formula, space group, system, expt., functional, result
TiIr, Cmcm, -, -, r²SCAN, energy above hull 0.0 meV/atom; cohesive energy 6.86 eV/atom; states at Fermi level 0.73 per eV per atom; unenhanced Sommerfeld coefficient 3.46 mJ/(mol K²); density 13.41 g/cm³; formation energy with spin-orbit coupling -0.947 eV/atom
GdIn3Ga8F36, "P321, No. 150", element: Gd, -, "a learned potential, harmonic, at constant volume, without any electrons' part, on a structure that the potential relaxed and DFT didn't", harmonic heat capacity at 298 K by a learned potential 979 J/(mol K)
BaNi12B6, R-3m, -, -, r²SCAN, vibrational entropy (50 K) 19 J/(mol K); vibrational entropy (100 K) 97 J/(mol K); vibrational entropy (200 K) 274 J/(mol K); vibrational entropy (298 K) 418 J/(mol K); vibrational entropy (600 K) 714 J/(mol K); vibrational entropy (1000 K) 948 J/(mol K)
Co2(SeO3)F2, "Pnma, No. 62", -, -, r2SCAN+U, isochoric heat capacity (50 K) 24.8 J/(mol K); isochoric heat capacity (100 K) 72.8 J/(mol K); isochoric heat capacity (200 K) 132.0 J/(mol K); isochoric heat capacity (298 K) 160.0 J/(mol K); isochoric heat capacity (600 K) 187.2 J/(mol K); isochoric heat capacity (1000 K) 194.4 J/(mol K)
Ba2MgIn4Sn3, "P-4m2, No. 115", -, -, r²SCAN, energy above hull 78 meV/atom; cohesive energy 2.94 eV/atom; states at Fermi level 0.36 per eV per atom; unenhanced Sommerfeld coefficient 8.4 mJ/(mol K²); density 5.94 g/cm³; formation energy with spin-orbit coupling -0.431 eV/atom
SrRhBi2, "Cmcm, No. 63", -, -, r2SCAN+rVV10, energy above hull 48 meV/atom; cohesive energy 3.78 eV/atom; states at Fermi level 0.39 per eV per atom; unenhanced Sommerfeld coefficient 3.68 mJ/(mol K²); density 8.94 g/cm³; formation energy with spin-orbit coupling -0.532 eV/atom
YAg2ScO4, "Pbcm, No. 57", -, -, "PET-MAD, harmonic, at constant volume, on a structure that the potential relaxed and DFT didn't", harmonic heat capacity at 298 K by a learned potential 163.2 J/(mol K)
AlCu3, "Pmmm, No. 47", -, AlCu3 (phase not stated): heat capacity = 96.4 J/(mol K) (298 K), PBEsol, lowest optical phonon at the zone centre (negative if imaginary) 140.2 cm⁻¹; mean linear thermal expansion coefficient at 300 K 14.73 10⁻⁶/K; mean Grüneisen parameter at 300 K 2.033; heat capacity at constant pressure at 300 K 95.84 J/(mol K); entropy at 298.15 K 123.68 J/(mol K)